rhombohedral germanium telluride (11-20) with a rhombohedral lanthanum aluminate (11-20) overlayer / r2SCAN+rVV10 / work of separation 0.59 J/m² / shortest distance across 2.00 Å / interface dipole -0.72 eV
thallium bismuth sulfide (01-12) with a molybdenum diselenide (0001) overlayer / r2SCAN+rVV10 / work of separation 0.238 J/m² / shortest distance across 3.26 Å / interface dipole 0.0300 eV
gallium antimonide (111)A with an antimony telluride (0001) overlayer / r2SCAN+rVV10 / work of separation 0.537 J/m² / shortest distance across 2.76 Å / interface dipole 0.0572 eV
germanium(110) with a SmSF(001) overlayer, fit 2 / r2SCAN+rVV10 / work of separation 0.739 J/m² / shortest distance across 2.47 Å / interface dipole 0.0296 eV
magnesium(0001) with an indium(101) overlayer / r2SCAN+rVV10 / work of separation 1.09 J/m² / shortest distance across 2.92 Å / contact potential 0.121 eV
F-43m CuBr(100) on F-43m ZnS(100), fit 2 / r2SCAN+rVV10 / work of separation 1.70 J/m² / shortest distance across 2.17 Å / interface dipole -0.22 eV
Fm-3m Rb2PbCl6(110) on F-43m GaAs(110) / r2SCAN+rVV10 / work of separation 0.860 J/m² / shortest distance across 2.24 Å / interface dipole 0.818 eV
P4/nmm LiOH(001) on Fd-3m Ge(100) / r2SCAN+rVV10 / work of separation 0.202 J/m² / shortest distance across 2.59 Å / interface dipole -0.607 eV
SnSb$_2$Te$_4$(0001) with a copper(111) overlayer / r2SCAN+rVV10 (remark: this method failed a lab check: work of separation) / work of separation 1.14 J/m²
lanthanum fluoride selenide (0001) with a palladium monotelluride (0001) overlayer, fit 4 / r2SCAN+rVV10 (remark: this method failed a lab check: work of separation) / work of separation 1.31 J/m²
PtTe(0001) with a Hf$_5$Si$_3$(0001) overlayer / r2SCAN+rVV10 / work of separation 2.10 J/m² / shortest distance across 2.75 Å / contact potential -1.62 eV
Fm-3m CaTe(100) on Fm-3m BaS(100) / r2SCAN+rVV10 / work of separation 0.868 J/m² / shortest distance across 3.01 Å / interface dipole 1.35 eV